{"compound": "lutetium aluminum garnet", "space_group": "Ia-3d", "system": "chlorine substitutional on oxygen", "method": "HSE06 hybrid DFT", "(0/+) defect level above the top of the valence band [eV]": 5.97, "donor ionization energy (0/+) [eV]": 0.67, "acceptor ionization energy (-/0) [eV]": 6.05, "(-/0) defect level below the bottom of the conduction band [eV]": 0.58}